Computed values

Calculations on V₂SrTeO₈ (C2/m, monoclinic) with r2SCAN meta-GGA yield a gap slope with pressure of -60.9 meV/GPa, a calculated gap slope with log volume of 2.53 eV, a calculated least direct gap slope with log volume of 0.90 eV and a hydrostatic bulk modulus of 41.6 GPa.

With r2SCAN meta-GGA, we obtain for Al₂ZnSiO₆ (C2/c, monoclinic) a gap slope with pressure of -5.7 meV/GPa, a calculated gap slope with log volume of 0.23 eV, a calculated least direct gap slope with log volume of -0.56 eV and a hydrostatic bulk modulus of 39.8 GPa.

Calculations on Hf₂Ba₃S₇ (I4/mmm, tetragonal) with r2SCAN+rVV10 yield a gap slope with pressure of -28.0 meV/GPa, a calculated gap slope with log volume of 1.94 eV, a calculated least direct gap slope with log volume of 2.69 eV and a hydrostatic bulk modulus of 69.4 GPa.

With r2SCAN meta-GGA, we obtain for CsC₂N₇O₆ (P1̄, triclinic) a gap slope with pressure of -150 meV/GPa, a calculated gap slope with log volume of 1.34 eV, a calculated least direct gap slope with log volume of 1.15 eV and a hydrostatic bulk modulus of 8.9 GPa.

With r2SCAN meta-GGA, we obtain for AuPF₆ (Fm3̄m, cubic) a gap slope with pressure of -42.1 meV/GPa, a calculated gap slope with log volume of 1.32 eV, a calculated least direct gap slope with log volume of 1.31 eV and a hydrostatic bulk modulus of 31.3 GPa.

With r2SCAN meta-GGA, we obtain for SrCuSe₂O₆ (C2/c, monoclinic) a gap slope with pressure of 2.4 meV/GPa, a calculated gap slope with log volume of -0.11 eV, a calculated least direct gap slope with log volume of -0.10 eV, a log moment slope with log volume of -0.04 and a hydrostatic bulk modulus of 45.3 GPa.

With r2SCAN meta-GGA, we obtain for BaGeIrO₆ (P312, trigonal) a gap slope with pressure of -6.3 meV/GPa, a calculated gap slope with log volume of 0.63 eV, a calculated least direct gap slope with log volume of 0.42 eV, a log moment slope with log volume of 0.06 and a hydrostatic bulk modulus of 101 GPa.

Calculations on GaLa₅Se₈ (I4̄, tetragonal) with r2SCAN+rVV10 yield a gap slope with pressure of -56.2 meV/GPa, a calculated gap slope with log volume of 3.54 eV, a calculated least direct gap slope with log volume of 2.41 eV and a hydrostatic bulk modulus of 62.9 GPa.

With r2SCAN meta-GGA, we obtain for Nb₃TiLaBa₄O₁₅ (P3m1, trigonal) a gap slope with pressure of 14.0 meV/GPa, a calculated gap slope with log volume of -1.83 eV, a calculated least direct gap slope with log volume of -1.73 eV and a hydrostatic bulk modulus of 131 GPa.

With r2SCAN meta-GGA, we obtain for strontium tetrahydroborate (Sr(BH₄)₂) (Pbcn, orthorhombic) a gap slope with pressure of -49.3 meV/GPa, a calculated gap slope with log volume of 1.16 eV, a calculated least direct gap slope with log volume of 1.14 eV and a hydrostatic bulk modulus of 23.5 GPa.

Calculations on CrCaP₂O₇ (P1̄, triclinic) with r2SCAN+U yield a gap slope with pressure of -49.4 meV/GPa, a calculated gap slope with log volume of 3.33 eV, a calculated least direct gap slope with log volume of 3.62 eV, a log moment slope with log volume of 0.05 and a hydrostatic bulk modulus of 67.4 GPa.

With r2SCAN meta-GGA, we obtain for BaSi₇P₁₀ (P1, triclinic) a gap slope with pressure of -48.1 meV/GPa, a calculated gap slope with log volume of 2.83 eV, a calculated least direct gap slope with log volume of 3.08 eV and a hydrostatic bulk modulus of 58.9 GPa.